r²SCAN+D3(BJ) predicts that trigonal BiSH (P3m1, no. 156) has an average volume per atom of 18.1 Å^3/atom. GW (G₀W₀@r²SCAN) gives tetragonal AgHg2AlTe4 (I-42m, no. 121) a calculated Eg^dir of 1.00 eV, a Z factor at the valence band edge of 0.74, a Z(CBM) of 0.76, a calculated electronic band gap Eg with SOC included of 0.79 eV and a calculated smallest same-k valence-to-conduction gap with SOC of 0.79 eV. r2SCAN gives rhombohedral ZrTi2Co9 (R-3m, no. 166) a volume scaling exponent of the magnetic moment of 1.32 and a bulk modulus of 176 GPa. PET-OMat-S (machine-learned potential) predicts that trigonal ZrMoSiC3 (P3m1, no. 156) has a stiffness matrix element C44 of 40.12 GPa, an isotropic Poisson ratio (VRH) of 0.367, a longitudinal wave speed cL in a polycrystal of 6.694 km s⁻¹, a transverse elastic wave velocity in the polycrystal of 3.071 km s⁻¹ and a ΘD (elastic) of 435.3 K. r2SCAN predicts that K3AlF6 (I4/m) (on the lattice of Rb3AlF6) has a me* of 0.57 m0. r2SCAN predicts that trigonal Zr4Sb2AsP (P-3m1, no. 164) has a highest phonon energy ħω_max of 46 meV. r2SCAN gives Ag2B2SeS3 (C2) a mass density of 5.10 g/cm3, a signed distance to the hull of all other phases (positive above) of 81 meV atom⁻¹ and an E_coh per atom of 3.95 eV per atom. r²SCAN with HSE06's shift gives amorphous B52Si48 oxide (remark: a learned potential made the glass) a calculated Tauc optical gap of 8.072 eV and a n at 633 nm of 1.477.